r2SCANh predicts that a Na_Ba center (site 2 of 4) in Ba5CrN5 (C2/m) (1/20 substitution) has a net spin moment of the cell of 1 μB and a largest spin moment on one atom of 0.013 μB.
DFT (r2SCAN) predicts that ordered Zr0.5Ti0.5O2 (P2/c) has an energy above hull of 5 meV/atom, a cohesive energy of 7.15 eV/atom and a density of 5.30 g/cm³. Measurements on Zr0.5Ti0.5O2 (orthorhombic, Pbcn) find a density of 5.06 g/cm³.
hybrid DFT (HSE06) predicts that Ti2Rh (I4/mmm) (ε_biax = -1.2% in the (001) plane) has a volume of 14.9 Å³/atom.
r2SCAN+rVV10 predicts that KSbCl6 (C2/c) has a nearest neighbours (Sb–Cl) of 2.38 Å and a nearest neighbours (K–Cl) of 3.23 Å.
DFT (r2SCAN) gives PdRhF6 (P21/c) an electron mass (along b) of 5.8 m_e and an electron mass (along a) of 8.8 m_e.
r2SCAN + spin-orbit coupling predicts that electrons as charge carriers in Al2Se3 (Cc) has a Seebeck coefficient at 300 K (doping 1e+18 per cm³) of -318 μV/K, a Seebeck coefficient at 300 K (doping 1e+19 per cm³) of -144 μV/K, a Seebeck coefficient at 300 K (doping 1e+20 per cm³) of -111 μV/K and a Seebeck coefficient at 300 K (doping 1e+21 per cm³) of -47 μV/K.
DFT (r2SCAN) predicts that Y2CuS (Cmcm) has a nearest neighbours (Cu–Cu) of 2.58 Å and a nearest neighbours (Y–S) of 2.74 Å.
PET-OMat-S (machine-learned potential) predicts that ilmenite-type NiTiO3 (remark: not the ground state) has a lowest optical phonon at the zone centre (negative if imaginary) of 182.2 cm⁻¹.